Calculated properties

r2SCAN predicts that Mn₂FeRh₃PdIn in No. 31 has a cell volume (16 atoms) of 235.7 Å³.
r²SCAN+rVV10 predicts that RbLiScBr₅ in No. 15 has a unit cell volume of 1007 Å³ and a number of atoms in the cell of 32.
SevenNet-0 (machine-learned potential) predicts that LaErPAs in R3m has a unit cell volume (hexagonal axes, 12 atoms) of 308.1 Å³.
PBEsol gives SrCoO₂ in No. 152 a cell volume V of 170.9 Å³ and a number of formula units Z of 3.